According to r²SCAN, Ca<sub>2</sub>Ru<sub>2</sub>Al [Immm] (remark: metallic, and in good metals electrons carry most of the heat) has a B/G of 2.25, a P-wave velocity V<sub>P</sub> of 5.26 km s⁻¹, a speed of sound (transverse waves) of 2.78 km s⁻¹, an average sound velocity of 3.11 km s⁻¹, a Debye temperature of 336 K and a κ<sub>ph</sub>,min of 0.79 W/(m·K).

According to r²SCAN, La2Au2Al [C2/m] (remark: metallic, and in good metals electrons carry most of the heat) has a B/G of 4.13, a P-wave velocity V<sub>P</sub> of 3.20 km s⁻¹, a speed of sound (transverse waves) of 1.37 km s⁻¹, an average sound velocity of 1.55 km s⁻¹, a Debye temperature of 157 K and a κ<sub>ph</sub>,min of 0.38 W/(m·K).

At the r2SCAN+rVV10 level, AuSb<sub>2</sub> [P-3m1] (remark: metallic, and in good metals electrons carry most of the heat) shows a B/G of 3.04, a P-wave velocity V<sub>P</sub> of 3.29 km s⁻¹, a speed of sound (transverse waves) of 1.57 km s⁻¹, an average sound velocity of 1.77 km s⁻¹, a Debye temperature of 181 K and a κ<sub>ph</sub>,min of 0.42 W/(m·K). When AuSb2 (Pa-3) is measured, the Debye temperature is 152 K (from 197Au recoil-free fraction, Mössbauer recoil-free fraction).

At the r2SCAN+U level, Ba<sub>2</sub>CrNbO<sub>6</sub> [Fm-3m] shows a B/G of 1.55, a P-wave velocity V<sub>P</sub> of 6.96 km s⁻¹, a speed of sound (transverse waves) of 4.10 km s⁻¹, an average sound velocity of 4.54 km s⁻¹, a Debye temperature of 574 K and a κ<sub>ph</sub>,min of 1.5 W/(m·K).

According to r²SCAN, SrCu<sub>2</sub>Zn<sub>3</sub> [Cmcm] (remark: metallic, and in good metals electrons carry most of the heat) has a B/G of 2.39, a P-wave velocity V<sub>P</sub> of 4.15 km s⁻¹, a speed of sound (transverse waves) of 2.15 km s⁻¹, an average sound velocity of 2.41 km s⁻¹, a Debye temperature of 275 K and a κ<sub>ph</sub>,min of 0.69 W/(m·K).

At the r2SCAN+U level, SrNi<sub>2</sub>Ti<sub>2</sub>O<sub>7</sub> [Fmm2] shows a B/G of 2.08, a P-wave velocity V<sub>P</sub> of 6.73 km s⁻¹, a speed of sound (transverse waves) of 3.64 km s⁻¹, an average sound velocity of 4.07 km s⁻¹, a Debye temperature of 544 K and a κ<sub>ph</sub>,min of 1.6 W/(m·K).

According to r2SCAN+rVV10, CaCl<sub>2</sub>·4H<sub>2</sub>O [P-1] has a B/G of 2.16, a P-wave velocity V<sub>P</sub> of 5.10 km s⁻¹, a speed of sound (transverse waves) of 2.73 km s⁻¹, an average sound velocity of 3.04 km s⁻¹, a Debye temperature of 416 K and a κ<sub>ph</sub>,min of 1.2 W/(m·K).

According to r2SCAN+rVV10, SrSn<sub>2</sub>P<sub>2</sub> [R-3m] has a B/G of 1.35, a P-wave velocity V<sub>P</sub> of 4.52 km s⁻¹, a speed of sound (transverse waves) of 2.76 km s⁻¹, an average sound velocity of 3.04 km s⁻¹, a Debye temperature of 307 K and a κ<sub>ph</sub>,min of 0.64 W/(m·K).

At the r2SCAN+rVV10 level, ordered Ba<sub>0.5</sub>Ca<sub>1.5</sub>Ni [C2/m] (remark: metallic, and in good metals electrons carry most of the heat) shows a B/G of 1.63, a P-wave velocity V<sub>P</sub> of 3.23 km s⁻¹, a speed of sound (transverse waves) of 1.88 km s⁻¹, an average sound velocity of 2.08 km s⁻¹, a Debye temperature of 196 K and a κ<sub>ph</sub>,min of 0.39 W/(m·K).

According to r²SCAN, Sc<sub>3</sub>Au<sub>2</sub>Al<sub>7</sub> [R-3m] (remark: metallic, and in good metals electrons carry most of the heat) has a B/G of 1.62, a P-wave velocity V<sub>P</sub> of 5.86 km s⁻¹, a speed of sound (transverse waves) of 3.41 km s⁻¹, an average sound velocity of 3.79 km s⁻¹, a Debye temperature of 432 K and a κ<sub>ph</sub>,min of 1.0 W/(m·K).

At the r²SCAN level, Ti10Sn7 [P-31m] (remark: metallic, and in good metals electrons carry most of the heat) shows a B/G of 1.84, a P-wave velocity V<sub>P</sub> of 5.29 km s⁻¹, a speed of sound (transverse waves) of 2.97 km s⁻¹, an average sound velocity of 3.31 km s⁻¹, a Debye temperature of 368 K and a κ<sub>ph</sub>,min of 0.87 W/(m·K).

According to r²SCAN, BaSrAg3 [Cmcm] (remark: metallic, and in good metals electrons carry most of the heat) has a B/G of 2.18, a P-wave velocity V<sub>P</sub> of 3.01 km s⁻¹, a speed of sound (transverse waves) of 1.61 km s⁻¹, an average sound velocity of 1.79 km s⁻¹, a Debye temperature of 171 K and a κ<sub>ph</sub>,min of 0.35 W/(m·K).

At the r²SCAN level, Y<sub>2</sub>Ni<sub>4</sub>GeP<sub>3</sub> [P4mm] (remark: metallic, and in good metals electrons carry most of the heat) shows a B/G of 1.77, a P-wave velocity V<sub>P</sub> of 6.24 km s⁻¹, a speed of sound (transverse waves) of 3.54 km s⁻¹, an average sound velocity of 3.94 km s⁻¹, a Debye temperature of 482 K and a κ<sub>ph</sub>,min of 1.3 W/(m·K).

At the r²SCAN level, ordered Ti<sub>3</sub>In<sub>0.25</sub>Ga<sub>0.75</sub> [Pmmm] (remark: metallic, and in good metals electrons carry most of the heat) shows a B/G of 1.74, a P-wave velocity V<sub>P</sub> of 5.99 km s⁻¹, a speed of sound (transverse waves) of 3.42 km s⁻¹, an average sound velocity of 3.80 km s⁻¹, a Debye temperature of 442 K and a κ<sub>ph</sub>,min of 1.1 W/(m·K).

At the r2SCAN+rVV10 level, PbV<sub>2</sub>O<sub>6</sub> [C2/m] shows a B/G of 1.47, a P-wave velocity V<sub>P</sub> of 4.12 km s⁻¹, a speed of sound (transverse waves) of 2.46 km s⁻¹, an average sound velocity of 2.72 km s⁻¹, a Debye temperature of 339 K and a κ<sub>ph</sub>,min of 0.88 W/(m·K).

At the r²SCAN level, V11FeB8 [P2/m] (remark: metallic, and in good metals electrons carry most of the heat) shows a B/G of 1.25, a P-wave velocity V<sub>P</sub> of 9.54 km s⁻¹, a speed of sound (transverse waves) of 5.94 km s⁻¹, an average sound velocity of 6.55 km s⁻¹, a Debye temperature of 915 K and a κ<sub>ph</sub>,min of 2.6 W/(m·K).

At the r²SCAN level, cubic Na<sub>3</sub>PSe<sub>4</sub> shows a B/G of 3.64, a P-wave velocity V<sub>P</sub> of 3.00 km s⁻¹, a speed of sound (transverse waves) of 1.35 km s⁻¹, an average sound velocity of 1.52 km s⁻¹, a Debye temperature of 156 K and a κ<sub>ph</sub>,min of 0.38 W/(m·K).

At the r2SCAN+rVV10 level, Ta<sub>2</sub>VS<sub>6</sub> [Cm] shows a B/G of 1.57, a P-wave velocity V<sub>P</sub> of 3.95 km s⁻¹, a speed of sound (transverse waves) of 2.32 km s⁻¹, an average sound velocity of 2.57 km s⁻¹, a Debye temperature of 286 K and a κ<sub>ph</sub>,min of 0.67 W/(m·K).

According to r2SCAN+rVV10, PSeS3 [P21/c] has a B/G of 2.56, a P-wave velocity V<sub>P</sub> of 2.88 km s⁻¹, a speed of sound (transverse waves) of 1.46 km s⁻¹, an average sound velocity of 1.64 km s⁻¹, a Debye temperature of 165 K and a κ<sub>ph</sub>,min of 0.37 W/(m·K).

According to r²SCAN, Ba<sub>2</sub>PtHfO<sub>6</sub> [Fm-3m] has a B/G of 1.74, a P-wave velocity V<sub>P</sub> of 5.91 km s⁻¹, a speed of sound (transverse waves) of 3.37 km s⁻¹, an average sound velocity of 3.75 km s⁻¹, a Debye temperature of 466 K and a κ<sub>ph</sub>,min of 1.2 W/(m·K).

According to r²SCAN, Hf<sub>6</sub>PtAu [Pm-3] (remark: metallic, and in good metals electrons carry most of the heat) has a B/G of 2.74, a P-wave velocity V<sub>P</sub> of 3.74 km s⁻¹, a speed of sound (transverse waves) of 1.85 km s⁻¹, an average sound velocity of 2.08 km s⁻¹, a Debye temperature of 229 K and a κ<sub>ph</sub>,min of 0.57 W/(m·K).

At the r²SCAN level, Y<sub>6</sub>As<sub>2</sub>P<sub>3</sub>Te [C2/m] (remark: metallic, and in good metals electrons carry most of the heat) shows a B/G of 1.44, a P-wave velocity V<sub>P</sub> of 5.62 km s⁻¹, a speed of sound (transverse waves) of 3.38 km s⁻¹, an average sound velocity of 3.73 km s⁻¹, a Debye temperature of 383 K and a κ<sub>ph</sub>,min of 0.82 W/(m·K).

According to r²SCAN, zircon-type ErVO<sub>4</sub> has a B/G of 2.62, a P-wave velocity V<sub>P</sub> of 6.13 km s⁻¹, a speed of sound (transverse waves) of 3.09 km s⁻¹, an average sound velocity of 3.46 km s⁻¹, a Debye temperature of 439 K and a κ<sub>ph</sub>,min of 1.2 W/(m·K).

According to r²SCAN, CaCuAs<sub>2</sub>O<sub>7</sub> [P2<sub>1</sub>/c] has a B/G of 2.03, a P-wave velocity V<sub>P</sub> of 5.62 km s⁻¹, a speed of sound (transverse waves) of 3.06 km s⁻¹, an average sound velocity of 3.42 km s⁻¹, a Debye temperature of 435 K and a κ<sub>ph</sub>,min of 1.2 W/(m·K).